{"formula": "AgPd2Si4", "sg": "R-3m, rhombohedral", "xc": "r²SCAN", "number of electrons in occupied 4d states per Pd atom": 9.2, "occupied Pd 4d band centre relative to E_F [eV]": -5.09, "number of electrons in occupied 4d states per Ag atom": 9.7, "occupied Ag 4d band centre relative to E_F [eV]": -5.15, "number of electrons in occupied 3p states per Si atom": 2.7, "occupied Si 3p band centre relative to E_F [eV]": -3.98}
{"formula": "Ag(C6H4N2)2(NO3)", "sg": "C2, monoclinic", "xc": "r2SCAN+rVV10 shifted to the HSE06 gap", "refractive index extrapolated to infinite wavelength": 1.80, "ε_∞": 3.25, "n(589 nm)": 1.85, "long-wavelength refractive-index anisotropy": 0.378, "Δn(589 nm)": 0.415, "constringence": 24}
{"formula": "Ca2Ag3Sn", "sg": "Fmmm", "xc": "r²SCAN", "electric field gradient (EFG) V_zz at tin nuclei [×10²¹ V/m²]": 13.8, "tin electric field gradient (EFG) asymmetry parameter": 0.05}
{"formula": "RbCdAlF6", "sg": "Imma", "xc": "r²SCAN", "electric field gradient (EFG) V_zz at aluminum nuclei [×10²¹ V/m²]": 1.56, "aluminum electric field gradient (EFG) asymmetry parameter": 0.05, "magnitude of the Al quadrupole coupling constant [MHz]": 5.53, "position of the highest-frequency peak in the aluminum NQR spectrum [MHz]": 1.66}
{"formula": "Al7Ga4Mg3", "sg": "C2/m, monoclinic", "xc": "r²SCAN", "resistivity × MFP, worst axis [×10⁻¹⁶ Ω m²]": 23.6}
{"formula": "SrSeO3", "sg": "P21/m, monoclinic", "xc": "derived from a search for surface states (r2SCAN)", "remark": "may differ on a face or cut of like energy", "semi-local surface gap normalised to the bulk value, E_g,surf/E_g,bulk [%]": 99}
{"formula": "In2NaKAs2", "sg": "Cm, monoclinic", "case": "superlattice, 1/1 stacking", "xc": "r²SCAN", "electron effective mass m* [m0]": 0.16}
{"formula": "Pt4Rh4V", "sg": "I4/mmm, tetragonal", "xc": "r²SCAN", "DOS at the Fermi level [per eV per atom]": 0.76}
{"formula": "AuCoY3", "sg": "C2/m, monoclinic", "xc": "r²SCAN", "volume [Å^3/atom]": 24}
{"formula": "AlZn2Mg", "sg": "P4/mmm, tetragonal", "xc": "r²SCAN", "electric field gradient (EFG) V_zz at magnesium nuclei [×10²¹ V/m²]": 0.08, "magnesium electric field gradient (EFG) asymmetry parameter": 0.00, "magnitude of the Mg quadrupole coupling constant [MHz]": 0.399, "position of the highest-frequency peak in the magnesium NQR spectrum [MHz]": 0.120, "electric field gradient (EFG) V_zz at zinc nuclei [×10²¹ V/m²]": 0.84, "zinc electric field gradient (EFG) asymmetry parameter": 0.24}
{"formula": "hexagonal La2O3", "sg": "P-3m1", "case": "Cr on La's site", "xc": "r2SCAN with HSE06 band edges", "transition level ε(−2/−3) measured from the VBM [eV]": 4.76, "transition level ε(−2/−3) measured down from the CBM [eV]": 0.53}
{"formula": "SmAsS", "sg": "Pnma, orthorhombic", "xc": "r²SCAN", "average Bader charge of Sm [e]": 1.85, "average Bader charge of As [e]": -0.54, "average Bader charge of S [e]": -1.31}
{"formula": "In3SbS6", "sg": "P21/m, monoclinic", "xc": "HSEsol", "heat of formation [eV atom⁻¹]": -0.6}
{"formula": "SnCdMgO4", "sg": "Imma, orthorhombic", "xc": "r²SCAN", "B/G ratio": 2.74, "v_l [km/s]": 5.94, "transverse speed of sound [km/s]": 2.94, "average sound velocity [km/s]": 3.30, "T_D [K]": 422, "minimum lattice contribution to the thermal conductivity [W m-1 K-1]": 1.2}
{"formula": "Nb3C2", "sg": "P4/mbm, tetragonal", "xc": "r²SCAN", "N(E) within ~0.4 eV of E_F [states/eV per atom]": 0.431, "Hill shear modulus [GPa]": 143.2, "VRH Young's modulus [GPa]": 364.5, "c11 [GPa]": 471.0, "c12 [GPa]": 190.6, "c13 [GPa]": 159.9}
{"formula": "GeB2O5", "sg": "C2, monoclinic", "case": "temperature: 300", "xc": "HSE", "largest eigenvalue of the κ_l tensor at 300 K (HSE06 + BTE) [W m-1 K-1]": 35.12, "κ_L,avg (300 K, isotopically pure, BTE, HSE06) [W m-1 K-1]": 30.63, "four-phonon scattering fraction for heat-carrying phonons at 300 K (BTE, HSE06) [%]": 7.1, "κ-weighted median phonon MFP (HSE06, BTE, 300 K) [nm]": 146.4, "phonon thermal conductivity along a at 300 K from the BTE with HSE06 force constants [W m-1 K-1]": 33.62, "phononic thermal conductivity κ_ph parallel to the crystallographic b axis at 300 K from the BTE at the HSE06 level [W m-1 K-1]": 19.92}